Calculated properties

According to DFT (r2SCAN), YbSn [P4/mmm, No. 123] has a states at Fermi level with spin-orbit coupling of 0.91 per eV per atom.

At the r²SCAN+rVV10 level, Y6AlBi2 [P-62m, No. 189] shows a states at Fermi level with spin-orbit coupling of 0.71 per eV per atom.

At the DFT (r2SCAN) level, Li2V3WN6 [C2/m] shows a states at Fermi level with spin-orbit coupling of 0.23 per eV per atom and a cohesive energy with spin-orbit coupling of 5.51 eV/atom.

At the DFT (r2SCAN) level, BaNi4Sb2 [R-3m, No. 166] shows a states at Fermi level with spin-orbit coupling of 0.51 per eV per atom.

According to DFT (r2SCAN), Y3IrAu2In3 [P-62m, No. 189] has a states at Fermi level with spin-orbit coupling of 0.62 per eV per atom.

According to DFT (r2SCAN), FeNi6Sb [P4/mmm] has a states at Fermi level with spin-orbit coupling of 0.75 per eV per atom.

According to DFT (r2SCAN), Pd5Au2Te [I4/mmm] has a states at Fermi level with spin-orbit coupling of 0.61 per eV per atom.

At the DFT (r2SCAN) level, Pt2Cu5Au2 [C2/m, No. 12] shows a states at Fermi level with spin-orbit coupling of 0.39 per eV per atom.

According to r²SCAN+rVV10, LaYTeS [R3m] has a states at Fermi level with spin-orbit coupling of 0.13 per eV per atom.

According to DFT (r2SCAN), Zr3TaC4 [Pm-3m, No. 221] has a states at Fermi level with spin-orbit coupling of 0.20 per eV per atom and a cohesive energy with spin-orbit coupling of 7.77 eV/atom.

According to DFT (r2SCAN), RbTl4Np3O12 [Im-3m, No. 229] has a states at Fermi level with spin-orbit coupling of 0.73 per eV per atom.

According to DFT (r2SCAN), Zr4ZnSnC2 [P-6m2, No. 187] has a states at Fermi level with spin-orbit coupling of 0.48 per eV per atom.

At the DFT (r2SCAN) level, Ta4FeCu [P4/mcc, No. 124] shows a states at Fermi level with spin-orbit coupling of 0.78 per eV per atom and a cohesive energy with spin-orbit coupling of 6.43 eV/atom.

According to DFT (r2SCAN), Hf2Ni2Al [Cmmm, No. 65] has a states at Fermi level with spin-orbit coupling of 0.61 per eV per atom and a cohesive energy with spin-orbit coupling of 5.49 eV/atom.

At the DFT (r2SCAN) level, LaYRu2Sn2 [Cm] shows a states at Fermi level with spin-orbit coupling of 0.32 per eV per atom.

According to r²SCAN+rVV10, Ag2MnAlTe4 [I-4] has a states at Fermi level with spin-orbit coupling of 0.38 per eV per atom.

At the DFT (r2SCAN) level, NaSr2OsO6 [P21/c, No. 14] shows a states at Fermi level with spin-orbit coupling of 0.19 per eV per atom.

At the r²SCAN+rVV10 level, Cs3AcTh2Te6 [C2/m, No. 12] shows a states at Fermi level with spin-orbit coupling of 0.57 per eV per atom.

According to DFT (r2SCAN), BiCu3S4 [I-42m, No. 121] has a states at Fermi level with spin-orbit coupling of 0.56 per eV per atom.

According to DFT (r2SCAN), ordered Ta0.5Nb0.5Mo2 [Cmmm, No. 65] has a states at Fermi level with spin-orbit coupling of 0.41 per eV per atom.

According to DFT (r2SCAN), Ta2C (ditantalum carbide) [Pnma, No. 62] has a states at Fermi level with spin-orbit coupling of 0.16 per eV per atom and a cohesive energy with spin-orbit coupling of 8.25 eV/atom. In the lab, Ta2C (hexagonal) shows a cohesive energy of 8.58 eV per atom (atomization energy from thermochemical data at 298 K).

At the r²SCAN+rVV10 level, K3RaI4 [P63/mmc, No. 194] shows a states at Fermi level with spin-orbit coupling of 0.03 per eV per atom.

At the DFT (r2SCAN) level, MgAu2 [I4/mmm, No. 139] shows a states at Fermi level with spin-orbit coupling of 0.30 per eV per atom.

At the DFT (r2SCAN) level, Cu2HgSnTeS3 [Cm, No. 8] shows a states at Fermi level with spin-orbit coupling of 0.002 per eV per atom.

At the r²SCAN+rVV10 level, La2Sc2Sb2P [I4/mmm, No. 139] shows a states at Fermi level with spin-orbit coupling of 0.80 per eV per atom.

At the DFT (r2SCAN) level, Sc6Ir5Pt [Cmmm, No. 65] shows a states at Fermi level with spin-orbit coupling of 0.35 per eV per atom and a cohesive energy with spin-orbit coupling of 6.21 eV/atom.

At the DFT (r2SCAN) level, Sr3Au2Sn4 [C2/m, No. 12] shows a states at Fermi level with spin-orbit coupling of 0.40 per eV per atom.

At the DFT (r2SCAN) level, TiTaNb2C4 [P2/m, No. 10] shows a states at Fermi level with spin-orbit coupling of 0.34 per eV per atom and a cohesive energy with spin-orbit coupling of 7.68 eV/atom.

According to DFT (r2SCAN), YPt4Sn12 [Im-3, No. 204] has a states at Fermi level with spin-orbit coupling of 0.47 per eV per atom.

At the DFT (r2SCAN) level, RhIr2Pt [P4mm] shows a states at Fermi level with spin-orbit coupling of 1.02 per eV per atom and a cohesive energy with spin-orbit coupling of 5.81 eV/atom.

According to DFT (r2SCAN), CeIr2B2C [I4/mmm, No. 139] has a states at Fermi level with spin-orbit coupling of 0.37 per eV per atom.

According to DFT (r2SCAN), AuZn2 [Cmcm, No. 63] has a states at Fermi level with spin-orbit coupling of 0.24 per eV per atom.